Pr5Ni6In11 [Cmmm] was studied in DFT (r2SCAN), where its per-atom electron population of the occupied Pr(5d) states equals 2.3, its centroid of the occupied Pr 5d PDOS (EF = 0) equals -2.35 eV, its per-atom electron population of the occupied Ni(3d) states equals 8.9, its centroid of the occupied Ni 3d PDOS (EF = 0) equals -1.80 eV, its per-atom electron population of the occupied In(5s) states equals 1.1 and its centroid of the occupied In 5s PDOS (EF = 0) equals -5.98 eV. Within an index that was given by hand, rhombohedral La2Mn2Co15 [R-3m] (gap: HSE06, wavelength: 365, period: 100, width: 30, height: 150) (remark: with an index that was given by hand) is found to have a wire grid polarizer contrast ratio at 365 nm of 25.4 dB, a WGP transmittance at 365 nm of 68 %, a n_film(365 nm) of 1.68 and an optical constant k of the film at 365 nm of 2.97. Within DFT (r2SCAN), hexagonal Mg3Pd2CuIn3 [P-62m] is found to have a wavelength of the reflectance dip of 560 nm and a reflectance R(λ_dip) of 59 %. tetragonal Co5GaAl2B2 [P4/mbm] was studied in DFT (r2SCAN), where its average volume per atom equals 10 Å³/atom. Within DD-r2SCANH with spin-orbit coupling, monoclinic MoO3 (molybdic oxide) [Cc] is found to have a minimum direct energy gap less the fundamental gap with the dielectric-dependent hybrid DD-r²SCANH of 0.17 eV. hexagonal delafossite copper scandium oxide (evaluated at temperature T = 300 K) was studied in DFT (r2SCAN), where its lattice thermal conductivity along the a axis equals 21 W/(m·K), its b-axis lattice thermal conductivity equals 21 W/(m·K) and its lattice thermal conductivity along the c axis equals 33 W/(m·K). Within DFT (r2SCAN), tetragonal BaSr2RhIn [P4/mmm] is found to have a per-atom electron population of the occupied Ba(5p) states of 6.0, a centroid of the occupied Ba 5p PDOS (EF = 0) of -14.91 eV, a per-atom electron population of the occupied Rh(4d) states of 8.9, a centroid of the occupied Rh 4d PDOS (EF = 0) of -1.88 eV, a per-atom electron population of the occupied In(5s) states of 1.5 and a centroid of the occupied In 5s PDOS (EF = 0) of -5.25 eV. orthorhombic LiMnVO4 [Cmcm] was studied in r2SCAN+U, where its principal component of the electric field gradient at the lithium site equals -0.171 ×10²¹ V/m², its electric field gradient asymmetry η at the lithium nucleus equals 0.05, its absolute value of eQV_zz/h at the lithium nucleus equals 0.166 MHz, its highest Li NQR frequency equals 0.083 MHz, its principal component of the electric field gradient at the manganese site equals -1.75 ×10²¹ V/m² and its electric field gradient asymmetry η at the manganese nucleus equals 0.39. Within HSE03, cubic MgNbFe2 [Fm-3m] is found to have a magnetic moment per atom of 1.3 μB per atom. Within HSE06 + SOC, n-type carriers in tetragonal CsGa3 [I-4m2] is found to have a thermoelectric power at 300 K and a carrier density of 1e+18 cm⁻³ of -442 μV K⁻¹, a thermoelectric power at 300 K and a carrier density of 1e+19 cm⁻³ of -250 μV K⁻¹, a thermoelectric power at 300 K and a carrier density of 1e+20 cm⁻³ of -102 μV K⁻¹ and a thermoelectric power at 300 K and a carrier density of 1e+21 cm⁻³ of -30 μV K⁻¹. Within DFT (r2SCAN), trigonal CaSc2S3 [P-3m1] is found to have a N(EF) of 0.33 per eV per atom. TiMnIrCu [P42/mmc] was studied in PBEsol+DMFT, where its calculated E_gap equals 0.0 eV. triclinic C9H11CuNO3 [P-1] was studied in r2SCAN+rVV10, where its calculated E_gap equals 1.9 eV. Within DFT (r2SCAN), Hf3P2 [Pnma] is found to have a mean Bader basin volume V_Bader of Hf of 15.3 Å3 and a mean Bader basin volume V_Bader of P of 21.8 Å3. V migration by the interstitial mechanism in SiO2 [P3221] (α-quartz, charge +2, unpaired electrons: 3) was studied in hybrid DFT (HSE06), where its migration barrier along [0 0 1] equals 0.41 eV. Au4AgAl [C2/m] (on the lattice of Au4AgSn) was studied in DFT (r2SCAN), where its DOS within ~0.2 eV of EF equals 0.311 states/eV per atom. A Eu-for-Na substitution in orthorhombic Na2PbI4 [Cmmm] was studied in r2SCAN+rVV10 with HSE06 band edges, where its (+1/-1) defect level above the top of the valence band equals 2.93 eV, its (+1/-1) defect level below the bottom of the conduction band equals 0.64 eV, its (-1/-2) defect level above the top of the valence band equals 3.28 eV and its (-1/-2) defect level below the bottom of the conduction band equals 0.29 eV. phosphorene monolayer/Ir(100) was studied in r2SCAN+rVV10 (remark: the sheet didn't stay whole), where its unrelaxed work of separation W_sep equals 5.77 J m-2, its out-of-plane spacing between the 2D layer and the electrode equals 1.59 Å, its contact work function equals 5.73 eV and its vacuum level shift on adding the 2D layer equals -1.79 eV. BaLaCuS3 [Cmcm] was studied in r2SCAN+rVV10, where its electron effective mass me* along the a direction equals 0.42 m_0, its me*[010] equals 0.82 m_0 and its electron effective mass along [001] equals 1.0 m_0. Within DFT (r2SCAN), rhombohedral Zr2CSn [R-3m] (in the Ti2CSn lattice) is found to have a 300 K lattice-scattering resistivity in the basal plane of 11.29 uOhm cm, a phonon contribution to the c-axis resistivity at 300 K of 18.59 uOhm cm, a λe-ph of 0.325 and an electronic mean free path ℓ at 300 K of 11.71 nm. Within DFT (r2SCAN), orthorhombic La4SiO8 [Pnma] is found to have a high-frequency dielectric constant ε∞ of 3.91, a phonon contribution to the static permittivity of 14.0, a real part of the refractive index of 1.98, a birefringence of 0.048, an optical reflectivity at photon energies below Eg of 0.108 and an αe of 23.6 Å³ per formula unit. monoclinic WSi3C4 [Cm] was studied in DFT (r2SCAN), where its ΔEf equals 0.1 eV atom⁻¹. monoclinic Rb2Na2Li2SbP [Pm] was studied in DFT-PBEsol, where its median energy of optical transitions equals 2.765 eV. Within DFT (r2SCAN), monoclinic Ca8Ir2Ga [C2/m] is found to have a R at λ = 450 nm of 47 %, a R at λ = 550 nm of 51 %, a R at λ = 633 nm of 56 % and a R at λ = 650 nm of 56 %.